Simulation summary

Crystal & Symmetry & Method & Result \\
\hline
B6Nb2Ta & R-3m & PET-OMAD-S (machine-learned potential) & unit-cell volume (hexagonal axes) 245.2 Å³; number of formula units Z 3; volume per atom 9.081 Å³ \\
O7SbSc3 & Cmcm & HSE06 hybrid DFT & volume of the unit cell (Z = 4) 500.7 Å³; volume per atom 11.38 Å³ \\